Simulation summary

When InGeTe2 in No. 166 (uniaxial [1-100] strain of +1%) is calculated with DFT-HSE06, the frequency of the lowest Γ-point optical mode (negative values denote imaginary frequencies) is 18.85 cm-1.

We ran DFT-HSE06 on BiGaF6 in No. 148 and found that its calculated band gap is 6.44 eV.